Compound, Symmetry, Theory, Onset of opposite-spin states below the top of the valence band [eV], Conduction band edge splitting ΔEc between spin channels [eV]
MgCr2Sb2(PO4)4, P-1, r²SCAN+U, 1.47, 0.09
Na5CrBr8, Cmmm, r²SCAN+U+rVV10, 0.01, 1.60
LiTl2CeBr6, P21/c, r²SCAN+U, 0.95, 0.85
C10H9ClCuN2O5, C2/m, r²SCAN+rVV10, 0.82, 0.06